Computed values

Na2BaHg3As3 (P-62m) by r2SCAN => net moment 0.00 μB per atom
Ti2Rh (I4/mmm) by r2SCAN+rVV10 => net moment 0.00 μB per atom
Os2AlSi (Fm-3m) by r2SCAN => net moment 0.00 μB per atom
PmZnSbO (P4/nmm) by r2SCAN (remark: 4f moments left out) => net moment 0.00 μB per atom
Gd2PtAl4Si2 (I4/mmm) by r2SCAN => net moment 0.00 μB per atom
GaPN2 (P21) by HSE06 => net moment 0.00 μB per atom
ZnPd(CN)4 (I-4m2) by r2SCAN => net moment 0.00 μB per atom
FeCo3NiAl3 (R-3m) by PBE => net moment 0.67 μB per atom
CaLu2Pd3 (P4/mmm) by r2SCAN => net moment 0.00 μB per atom
CuNiNb2Se6 (R3m) by r2SCAN+rVV10 => net moment 0.00 μB per atom
NaWSbO6 (P21) by r2SCAN => net moment 0.00 μB per atom
Cs2CuP (Cmcm) by PBE => net moment 0.00 μB per atom
Sn(NH3)F2 (Cm) by HSE06+D3 => net moment 0.00 μB per atom
Ti4Sb2H (I4/mmm) by r2SCAN+rVV10 => net moment 0.00 μB per atom
Sc2O2Se (P-3m1) by r2SCAN => net moment 0.00 μB per atom
LuFe2P2 (I4/mmm) by r2SCAN => net moment 0.00 μB per atom